Calculated properties

r2SCAN+rVV10 run on NaTaOCl4 [C2/m, No. 12], 2D form, 2 ML (remark: doubtful: the cells may differ in a second way, such as a distortion that only some of them made, so their differences needn't come from the stated change) finished: surface ionization energy = 8.3 eV
r2SCAN run on rutile MgF2 finished: gap slope with pressure = 66.4 meV/GPa, calculated gap slope with log volume = -6.95 eV, calculated least direct gap slope with log volume = -6.95 eV, hydrostatic bulk modulus = 105 GPa [experiment: bulk modulus = 102 GPa (298 K)]
r2SCAN+U run on Cs2Co(SO4)2·6H2O [P2_1/c, No. 14] finished: elastic constant (C46) = 0.0 GPa
r2SCAN+U run on Ba2La2NiW2O12 [R-3m, No. 166] finished: mean Bader charge (Ba) = 1.63 e, mean Bader charge (La) = 2.21 e, mean Bader charge (Ni) = 1.37 e, mean Bader charge (W) = 3.16 e, mean Bader charge (O) = -1.28 e
r2SCAN run on Nb2RuPd6 [C2/m] finished: interband ε2 (3 eV) = 23, interband ε2 (5 eV) = 7.9
HSE06 run on La3AlO6 [Cmc2_1, No. 36], point defect Fe_Al finished: transition level above valence band (+2/+1) = 0.56 eV, transition level below conduction band (+2/+1) = 5.24 eV, transition level above valence band (+1/0) = 0.87 eV, transition level below conduction band (+1/0) = 4.93 eV, transition level above valence band (0/-1) = 3.75 eV, transition level below conduction band (0/-1) = 2.05 eV
DD-RSH-CAM run on Ag2ZnSnS4 [I-4, No. 82], point defect Al_Zn finished: transition level above valence band (+1/0) = 2.10 eV, transition level below conduction band (+1/0) = 0.03 eV
PBEsol run on ordered Mg0.5Zn0.5O [P6_3mc, No. 186], under 3 GPa pressure finished: calculated band gap = 1.7 eV [experiment: Mg0.5Zn0.5O (alloy): band gap = 4.5 eV (film)]
r2SCAN+rVV10 run on LaAlTe3 [C2/m, No. 12] finished: highest phonon frequency = 381 cm-1, highest longitudinal phonon frequency at gamma = 380 cm-1, mean phonon frequency = 132 cm-1, Debye temperature of the mean phonon frequency = 253 K, widest phonon gap = 61 cm-1, zero point energy = 24.5 meV/atom
r2SCAN run on ScWN3 [P21/m] finished: electron Frohlich coupling = 0.986, electron polaron binding = 79 meV, electron polaron mass = 0.92 m_e, hole Frohlich coupling = 1.64, hole polaron binding = 134 meV, hole polaron mass = 2.8 m_e
GW (G0W0@HSE06) run on Ag2HgSnS4 [I-42m, No. 121] finished: quasiparticle weight at valence top = 0.76, quasiparticle weight at conduction bottom = 0.80
r2SCAN run on La3Ni4P4O2(001) surface [I4/mmm, No. 139], terminated by half a plane of O, with La beneath finished: work function = 5.0 eV
r2SCAN+rVV10 run on Tl5Se2I [I4/mcm] finished: mean on site force constant (Tl) = 30 N/m, mean on site force constant (Se) = 42 N/m, mean on site force constant (I) = 33 N/m
HSE06 run on Y6GeTe2Se3 [C2/m, No. 12] finished: calculated band gap with spin-orbit coupling = 0.00 eV
r2SCAN run on Y3Cu4Si4 [Immm, No. 71] finished: bulk modulus = 114 GPa
HSE06 + spin-orbit coupling run on NiPt2Se6 [C2/m, No. 12], hole carriers finished: Seebeck coefficient at 600 K (doping 1e+18 per cm³) = -112 μV/K, Seebeck coefficient at 600 K (doping 1e+19 per cm³) = -80 μV/K, Seebeck coefficient at 600 K (doping 1e+20 per cm³) = 117 μV/K, Seebeck coefficient at 600 K (doping 1e+21 per cm³) = 44 μV/K
r2SCAN+rVV10 run on alpha-MoTe2, -3% equibiaxial strain in (0001), other strain components zero finished: calculated band gap = 0.8 eV [experiment: unstrained MoTe2 (P63/mmc): band gap = 1.0 eV (indirect, bulk)]
r2SCAN run on Sc2O2(SeO3) [P2_1/c, No. 14], T = 600 K finished: lattice thermal conductivity within one 100 nm grain (a) = 1.8 W/(m K), lattice thermal conductivity within one 100 nm grain (b) = 2.0 W/(m K), lattice thermal conductivity within one 100 nm grain (c) = 1.8 W/(m K)
r2SCAN+rVV10 run on TiAsTe(010) surface [Immm, No. 71] finished: work function = 5.0 eV
r2SCAN + spin-orbit coupling run on monoclinic RbTaO3, CB electrons (remark: The electrons are so heavy that they may hop rather than move in bands, which the calculation assumes) finished: Seebeck coefficient at 600 K (doping 1e+18 per cm³) = -706 μV/K, Seebeck coefficient at 600 K (doping 1e+19 per cm³) = -507 μV/K, Seebeck coefficient at 600 K (doping 1e+20 per cm³) = -308 μV/K, Seebeck coefficient at 600 K (doping 1e+21 per cm³) = -101 μV/K
r2SCAN run on LiCoGe [P4/nmm, No. 129] finished: resistivity times mean free path along worst axis = 45.6 ×10⁻¹⁶ Ω m²
r2SCAN and r2SCAN+rVV10 run on AgBiSnS4 [Imma, No. 74] finished: electronic permittivity = 8.82, ionic permittivity = 12.9, refractive index = 2.97, birefringence = 0.147, reflectance below the gap = 0.246, electronic polarisability = 29.3 Å³ per formula unit
BEEF-vdW run on AuAg3 [Fmmm, No. 69] finished: volume = 19 Å³ per atom
r2SCAN+U run on La2NiPdO6 [P2_1/c, No. 14] finished: largest spin moment within a sphere = 1.62 μB, best other order less best altermagnet = -18 meV per magnetic atom
r2SCAN + spin-orbit coupling run on SrAl2Sb2 [R-3m], holes (remark: The undoped crystal's own electrons and holes change the coefficient by 10 μV/K or more up to 10¹⁸ per cm³ at 300 K, up to 10¹⁹ at 600 K and up to 10¹⁹ at 900 K, and the second set's often at heavier doping and lower temperature too. Those values, of which some even have their sign reversed, hang on the gap, and on giving electrons and holes the same relaxation time. r2SCAN usually makes a gap too narrow. HSE06 gives these bands a gap of 0.29 eV) finished: highest power factor over relaxation time (with a coefficient of at least 100 microvolt per K, 600 K) = 4.9 ×10¹⁰ W/(m K² s), highest power factor over relaxation time (with a coefficient of at least 100 microvolt per K, 900 K) = 8.5 ×10¹⁰ W/(m K² s)
r2SCAN run on ErCrB4 [Pbam, No. 55] finished: mean Bader charge (Er) = 1.69 e, mean Bader charge (Cr) = 0.89 e, mean Bader charge (B) = -0.65 e
r2SCAN+rVV10 run on LiGa(111) grown on V2AlC(0001) finished: work of separation = 2.40 J/m², shortest distance across = 2.46 Å, contact potential = -1.80 eV
r2SCAN run on SrAgGaAl2 [Imm2, No. 44] finished: colour CIELAB (L*) = 77, colour CIELAB (a*) = -1, colour CIELAB (b*) = -4, colour CIELAB (C*) = 4
r2SCAN run on Y2Ti4O11 [C2/c], at 600 K finished: frequency below which heat is carried (50%) = 71 cm-1, frequency below which heat is carried (90%) = 351 cm-1
HSE06 run on Te2SO7 [Pmn21], (100) surface, ending in O over Te, from the bulk band edges finished: surface electron affinity = 2.8 eV
r2SCAN run on Be2Ge3O8 [Pmn2_1, No. 31] finished: density = 5.39 g/cm³
r2SCAN+U run on GeV(BO3)2 [R-3, No. 148] finished: field gradient Vzz (O) = -9.03 ×10²¹ V/m², field gradient's asymmetry (O) = 0.79, quadrupole coupling size (O) = 5.59 MHz, highest NQR line (O) = 1.53 MHz